Simulation summary

Formula, Space group, Case, Functional, Remark, Result
La0.5Y0.5LuO3/LaScO3 on Ba0.5Sr0.5Zr0.5Sn0.5O3(001), -, -, a dielectric-dependent hybrid with spin–orbit coupling, -, valence band discontinuity ΔEv (positive if higher in the first layer) 0.386 eV; computed bandgap of the first layer 6.42 eV; computed bandgap of the second layer 6.06 eV
PtTeSe4, C2/m, "sheet, 3 layers", rVV10, -, energy of cleavage 0.49 J m⁻²
ZrTiCuIn, "P4mm, No. 99", -, DFT (r2SCAN), -, average partial charge on zirconium by Bader partitioning 1.01 e; average partial charge on titanium by Bader partitioning 1.08 e; average partial charge on copper by Bader partitioning -1.20 e; average partial charge on indium by Bader partitioning -0.89 e
SrGa2As2, "R-3m, No. 166", -, r2SCAN+rVV10, -, total solar absorptance of an opaque surface 63 %; fraction of daylight transmitted by a 10-nm-thick film 36 %; width of the hyperbolic frequency range 0.00 eV; average interband contribution to Im(ε) in the 800–2500 nm range 1.4
Ca2Pt2In3Sn, Cm, -, DFT (r2SCAN), -, absorptive part of the interband relative permittivity at 3 eV 13; absorptive part of the interband relative permittivity at 5 eV 6.0
NbNiP, Pnma, dilute Si solute, DFT (r2SCAN), it replaces P, solution energy at the solubility limit -0.15 eV; ΔV on adding the solute 1.5 Å³ per solute atom
Na3Y2ScSe6, "C2/m, No. 12", -, r2SCAN+rVV10, -, vibrational free energy at 50 K 27 meV per atom; vibrational free energy at 100 K 22 meV per atom; vibrational free energy at 200 K 2 meV per atom; vibrational free energy at 298 K -30 meV per atom; vibrational free energy at 600 K -172 meV per atom; vibrational free energy at 1000 K -420 meV per atom
Zr3PdPt2In2Ga, "Amm2, No. 38", -, DFT (r2SCAN), -, EFG Vzz (Pd) 5.91 ×10²¹ V/m²; asymmetry parameter of the electric field gradient at Pd 0.05; unsigned quadrupole coupling constant (QCC) of Pd 94.3 MHz; highest-frequency Pd NQR line 28.3 MHz; asymmetry parameter of the electric field gradient at In 1
Ba3LaIrO6, "R-3c, No. 167", holes, HSE06 with spin–orbit coupling, "The holes are so heavy that they may hop rather than move in bands, which the calculation assumes", absolute Seebeck coefficient S(T = 600 K) at doping level N = 1e+18 cm⁻³ 776 μV K⁻¹; absolute Seebeck coefficient S(T = 600 K) at doping level N = 1e+19 cm⁻³ 578 μV K⁻¹; absolute Seebeck coefficient S(T = 600 K) at doping level N = 1e+20 cm⁻³ 378 μV K⁻¹; absolute Seebeck coefficient S(T = 600 K) at doping level N = 1e+21 cm⁻³ 174 μV K⁻¹
RbNa(NH2)2, "Pnma, No. 62", -, r2SCAN+rVV10, -, root-mean-square displacement of Rb along one axis at 298 K 0.159 Å; root-mean-square displacement of Na along one axis at 298 K 0.144 Å; root-mean-square displacement of N along one axis at 298 K 0.159 Å; root-mean-square displacement of H along one axis at 298 K 0.229 Å
Ag2SnTe2Se, Cmc21, -, HSE06 with spin–orbit coupling, -, undoped thermopower at room temperature with ∇T along a -625 μV K⁻¹; undoped thermopower at 600 K with ∇T along a -343 μV K⁻¹; undoped thermopower at 900 K with ∇T along a -256 μV K⁻¹; intrinsic Sbb(300 K) -393 μV K⁻¹; intrinsic Sbb(600 K) -222 μV K⁻¹; intrinsic Sbb(900 K) -149 μV K⁻¹
B2CS, "I-42d, No. 122", "substitutional beryllium on the boron site, in the growth that favours it most", r2SCAN with HSE06 band edges, -, midgap formation energy 1.91 eV